1. BaGa2Sb [P4mm]: AM05 resistivity times mean free path, ρλ (in the basal plane) 23.44 10⁻¹⁶ Ω m², resistivity times mean free path, ρλ (along c) 199.6 10⁻¹⁶ Ω m²
2. Y₃ScO₆ [Cmc2₁], V_Y defect, site 8b at 0.2 0.39 0.05, in the growth that favours it most: r²SCAN with HSE06 band edges formation energy with Fermi level at valence band top (charge +3) 3.84 eV, formation energy with Fermi level at valence band top (charge +2) 3.47 eV, formation energy with Fermi level at valence band top (charge +1) 4.14 eV, formation energy with Fermi level at valence band top (charge 0) 5.15 eV, formation energy with Fermi level at valence band top (charge -1) 6.31 eV, formation energy with Fermi level at valence band top (charge -2) 8.41 eV
3. YB₂/InGaAs₂ (001) Schottky contact: r²SCAN with HSE06 band edges (remark: this method failed its lab check) electron barrier -0.29 eV, hole barrier 0.81 eV
4. FeCoB₂ [I4̄m2]: r²SCAN, Reuss's bound at 300 K Reuss bulk modulus at 300 K by r2SCAN 263.9 GPa
5. CsAgF₃ [I4/mcm], (101) slab, half a plane of CsF termination above F, from the bulk band edges: DFT-HSE06 surface ionization energy 7.00 eV
6. a-Nb–Ti–Hf–Zr–O (18.2 at.% Nb, 5.8 at.% Ti, 3.9 at.% Hf, 2.4 at.% Zr and 69.7 at.% O): r²SCAN+rVV10 (remark: a learned potential made the glass) harmonic heat capacity (500 K) 0.547 J/(g K), harmonic heat capacity (600 K) 0.567 J/(g K)
7. a-Al–Ta–Zr–O (17.8 at.% Al, 8.7 at.% Ta, 8.4 at.% Zr and 65.2 at.% O): r²SCAN with HSE06's shift (remark: a learned potential made the glass) computed Tauc gap 5.079 eV, refractive index at 633 nm 1.954
8. chalcopyrite ZnSnAs₂ [I4̄2d], +1% biaxial strain in the (001) plane: DFT-r2SCAN (remark: without LO-TO splitting) highest zone-center phonon 231 cm⁻¹
9. monoclinic ScNbO₄ (010)/β-TeO₃ (112̄0) interface, fit 2: r²SCAN+rVV10 work of separation 1.34 J/m², shortest distance across 1.95 Å, interface dipole -2.34 eV
10. ScInTe₂ [R3m], As_Te defect (site 1 of 2), 1 in 14: DFT-HSE06 density of states within about 0.4 eV of the Fermi level 0.102 states/eV per atom
11. Hf2Ge [I4/mcm], -1% biaxial strain in the (001) plane: DFT-PBEsol (remark: without LO-TO splitting) highest zone-center phonon 260 cm⁻¹
12. Y₂Zn₅Sn [Cmcm]: DFT-r2SCAN interband ε2 (0.5 eV) 51, interband ε2 (0.75 eV) 46, interband ε2 (1 eV) 32, interband ε2 (1.25 eV) 34, interband ε2 (1.5 eV) 26, interband ε2 (2 eV) 20
13. Co₄Fe₃Ni [P4̄m2]: DFT-PBEsol volume 10.7 Å³ per atom
14. TaAg [Cmme]: DFT-r2SCAN density 13.61 g/cm³, mean distance to the nearest neighbour 2.819 Å, lattice constant a 3.552 Å, lattice constant b 4.379 Å, lattice constant c 9.061 Å, mean distance from the Ag site to its 12 nearest neighbours 2.954 Å
15. La6RhCo2 [P-31m], Zr substituting for La, 1 in 18: r²SCAN+rVV10+SOC (remark: doubtful: it includes the strain energy of another functional's geometry) substitution energy 0.63 eV
16. InGaN2 [Pmc21], interstitial H, in the growth that favours it most: r²SCAN with HSE06 band edges formation energy with Fermi level at valence band top (charge +1) -0.10 eV, formation energy with Fermi level at valence band top (charge 0) 1.48 eV
17. ZrSb₂ [I4/mcm]: vdW-DF-C09 density of states within about 0.2 eV of the Fermi level 0.194 states/eV per atom
18. BaLaCuTiO₆ [Pmma]: DFT-r2SCAN magnetic moment 0.00 μB per atom
19. C₂BiO₃ [C2/m], -2.4% biaxial strain in the (100) plane, other dimensions held: TPSSh computed band gap 3.06 eV
20. Cs₃KTe₂ [P4̄m2]: r²SCAN+rVV10 hole mass (in the ab plane) 3.8 m_e, hole mass (along c) 1.7 m_e
21. Zr₂NiP₂ [P6₃/mmc]: DFT-r2SCAN mean phonon frequency (Zr) 164 cm-1, mean phonon frequency (Ni) 217 cm-1, mean phonon frequency (P) 334 cm-1
22. PbS₃ [P2₁/m], p-type transport: r²SCAN+SOC (remark: The undoped crystal's own electrons and holes change the coefficient by 10 μV/K or more up to 10¹⁸ per cm³ at 600 K and up to 10¹⁹ at 900 K, and the second set's often at heavier doping and lower temperature too. Those values hang on the gap, and on giving electrons and holes the same relaxation time. r2SCAN usually makes a gap too narrow. HSE06 gives these bands a gap of 0.60 eV) Seebeck coefficient at 600 K (doping 1e+18 per cm³) 211 μV/K, Seebeck coefficient at 600 K (doping 1e+19 per cm³) 281 μV/K, Seebeck coefficient at 600 K (doping 1e+20 per cm³) 122 μV/K, Seebeck coefficient at 600 K (doping 1e+21 per cm³) 58 μV/K
23. Sc2ZnAl2 [C2/m]: DFT-r2SCAN states at the Fermi level 0.60 per eV per atom
24. NaSm₃SiS₇ [P6₃]: DFT-r2SCAN (remark: signs depend on the cell's orientation) ions' part of the Pockels coefficient (r33) -1.17 pm/V, ions' part of the Pockels coefficient (r13) 1.00 pm/V, ions' part of the Pockels coefficient (r41) -0.17 pm/V, ions' part of the Pockels coefficient (r51) 0.11 pm/V
25. a-Zn–Sn–Al–Ga–O (16.3 at.% Zn, 12.6 at.% Sn, 7.7 at.% Al, 4.1 at.% Ga and 59.3 at.% O): r²SCAN+rVV10 (remark: a learned potential made the glass) density 5.533 g/cm³, Young's modulus 124.305 GPa, mean coordination of the cations 4.895, mean bond length 1.981 Å, formation energy -2.007 eV/atom
26. GdAgOS [P4/nmm], on the lattice of GdAgOSe: DFT-PBEsol hole mass (harmonic mean over directions) 0.534 m_e, largest spin moment on one atom 6.853 μB
27. hexagonal HfB₂ (101̄1)/t-HfO₂ (100) interface: r²SCAN+rVV10 shortest distance across 1.53 Å, interface dipole 1.60 eV
28. FrAgUSe₃ [Cmcm]: r²SCAN+rVV10 effective density of valence states at 300 K 1.6e+20 per cm³, distance to the next valence band of its spin 0.00 eV, distance to the valence top of the other spin 0.65 eV
29. tetragonal HgCdTe₂ (100) [zincblende (110)] deposited on cubic AlP (110): r²SCAN+rVV10 with HSE06 band edges valence offset (film less substrate) 0.681 eV, conduction offset (film less substrate) -1.15 eV
30. La₇Bi₃N₂ [I4/mmm]: r²SCAN+rVV10 nearest neighbours (La–N) 2.41 Å, nearest neighbours (La–Bi) 3.42 Å
31. Li₂Zr₃N₄ [P3̄m1]: DFT-r2SCAN density 5.66 g/cm³, energy above competing phases 159 meV/atom, cohesive energy 5.81 eV/atom, states at Fermi level 0.18 per eV per atom
32. amorphous Si75Al10La8Mg7 oxide: a learned potential density 2.611 g/cm³, number density 67.595 atoms/nm³, mean coordination of the cations 4.269